DFT results

| Crystal | Space group | Theory | Result |
|---|---|---|---|
| Li2PbIrCl8 | P2/m | r²SCAN | energy above hull 70 meV/atom; cohesive energy 3.19 eV/atom; states at Fermi level 0.31 per eV per atom; unenhanced Sommerfeld coefficient 8.8 mJ/(mol K²); density 4.11 g/cm³; formation energy with spin-orbit coupling -1.219 eV/atom |
| Mg3Pd2 | R-3 | r²SCAN | energy above hull 74 meV/atom; cohesive energy 3.20 eV/atom; states at Fermi level 0.33 per eV per atom; unenhanced Sommerfeld coefficient 3.90 mJ/(mol K²); density 5.29 g/cm³ |
| VCo4Ga5 | P4/mmm | r²SCAN | energy above hull 58 meV/atom; cohesive energy 3.97 eV/atom; states at Fermi level 0.24 per eV per atom; unenhanced Sommerfeld coefficient 5.6 mJ/(mol K²); density 8.62 g/cm³ |
| SrPd7Sn2P2 | C2/m | r²SCAN | energy above hull 111 meV/atom; cohesive energy 4.24 eV/atom; states at Fermi level 0.39 per eV per atom; unenhanced Sommerfeld coefficient 11.2 mJ/(mol K²); density 8.28 g/cm³; formation energy with spin-orbit coupling -0.582 eV/atom |
| ordered W0.8Mo0.2 | I4/m | r²SCAN | energy above hull 3 meV/atom; cohesive energy 7.50 eV/atom; states at Fermi level 0.41 per eV per atom; unenhanced Sommerfeld coefficient 0.96 mJ/(mol K²); density 17.41 g/cm³; formation energy with spin-orbit coupling 0.006 eV/atom |
| NiRh2Se4 | Fd-3m | r²SCAN | energy above hull 0.0 meV/atom; cohesive energy 4.15 eV/atom; states at Fermi level 0.39 per eV per atom; unenhanced Sommerfeld coefficient 6.44 mJ/(mol K²); density 7.35 g/cm³ |
| Sc4P2Se | R-3m | r²SCAN | energy above hull 71 meV/atom; cohesive energy 5.13 eV/atom; states at Fermi level 0.48 per eV per atom; unenhanced Sommerfeld coefficient 7.98 mJ/(mol K²); density 3.65 g/cm³ |
| U2Ru3Si5 | C2/c | r²SCAN | energy above hull 0.0 meV/atom; cohesive energy 6.03 eV/atom; states at Fermi level 0.55 per eV per atom; unenhanced Sommerfeld coefficient 13.0 mJ/(mol K²); density 9.30 g/cm³; formation energy with spin-orbit coupling -0.720 eV/atom |